DFT results

Mo3 Se2 Te6 Ti1 (P3m1); rev-vdW-DF2; V/N: 24 Å³/atom
As2 Pd1 Sr1 (Cmcm); r2SCAN meta-GGA; electric field gradient (EFG) Vzz at strontium nuclei: 1.14 ×10²¹ V/m²; Sr quadrupolar asymmetry parameter ηQ: 0.73; unsigned quadrupole coupling constant (QCC) of Sr: 8.40 MHz; highest nuclear quadrupole resonance frequency of strontium: 1.34 MHz